Calculated properties

| formula | space group | case | method | remark | result |
|---|---|---|---|---|---|
| TiF | R-3m, #166 | - | SCAN+rVV10 | - | average DOS within approximately ±0.2 eV of the Fermi level 0.326 states/eV per atom; mean Fermi speed 1.603 10⁵ m/s |
| Y3MgAlS7 | P63, #173 | - | r²SCAN | - | low-frequency dielectric constant 15.0 |
| MnV2O4 | I41/amd, #141 | Ti atom occupying a vanadium lattice site, 1/8 substitution | r²SCAN | not the ground state | near-E_F spin polarization 91.86 %; cell spin magnetic moment 35 Bohr magnetons; largest on-site spin moment 4.184 Bohr magnetons |
| In4Sn3O12 | P1, #1 | - | r²SCAN | - | Raman shift of the strongest line 294 1/cm; area fraction of the most intense Raman line in per cent 12; absolute Raman efficiency of the dominant peak 28 ×10⁻⁹ per cm per sr; combined scattering efficiency of all Raman-active modes 230 ×10⁻⁹ per cm per sr; mean ε_∞ 4.42 |
| ThPb3 | Pm-3m | - | r²SCAN | - | Th RMS displacement per axis at 0 K 0.041 Å; Pb RMS displacement per axis at 0 K 0.038 Å |
| ordered Ga0.5Al0.5Sb0.625As0.375 | P3m1, #156 | (11-20) in-plane biaxial strain of -1.5% | r²SCAN | - | a 4.177 Å; lattice parameter c 27.39 Å; crystallographic density D_x 4.837 g/cm³; mean nearest-neighbour (NN) spacing 2.538 Å; minimum first-shell distance around As 2.448 Å; largest As–ligand distance in the first coordination shell 2.543 Å |
| CrAm2SbO7 | Imma | - | HSE | - | theoretical lowest direct bandgap 2.53 eV |
| wurtzite MgTe | P63mc, #186 | V_Mg migration, ion charge: 2, path: the easiest | r2SCAN+rVV10 on a learned potential's paths | - | barrier height for migration 0.71 eV |
| Y3Al2Sn4 | C2/m, #12 | - | r²SCAN | - | theoretical band gap including spin-orbit coupling 0.00 eV |
| c-In2O3 | - | H-N pair (H_i–N_O) | HSE | N_O–H_i(+6) is lower with its parts further apart; N_O–H_i(+6) may not be converged; the host may rearrange around N_O–H_i(+6); shallow levels aren't counted | highest stable charge state q_max 6 e |
| Bi2Ti2O7 | P41212, #92 | - | r2SCAN+U | - | heat of formation -2.43 eV/atom |
| MnCo5Ge3(10-12) slab | P63/mcm, #193 | - | r²SCAN | - | surface energy per unit area 1.44 J/m^2 |
| dzharkenite (FeSe2) | - | Fe–Se antisite pair, charge: 0 | r²SCAN | - | energy cost of swapping two nearby atoms 5.61 eV |
| Sr3Nb2MoO9 | P-3m1, #164 | - | HSE | - | theoretical single-spin-channel band gap 1.54 eV |
| La3Rh2Ge4 | C2/m, #12 | - | r²SCAN | - | product of resistivity and electron mean free path along the least favourable axis 37.0 ×10⁻¹⁶ Ω m² |
| V2AlC (10-10) on top of SrTiN2 (001) | - | - | r2SCAN+rVV10 | - | minimum atom–atom distance between film and substrate 1.89 Å; interfacial dipole shift 2.96 eV |